In4B4P2Sb3As3 [Fmm2] | DFT (LDA) (remark: doubtful: it includes the strain energy of another functional's geometry) | energy relative to the composition-weighted average of In₂B₂PSb₃ and In₂B₂PAs₃ in their P4̄m2 forms: -2.154 meV/atom